compound & functional & theoretical band gap [eV] \\
\hline
hydroboracite (CaMgB$_6$O$_8$(OH)$_6$·3H$_2$O) & r2SCAN & 6.11 \\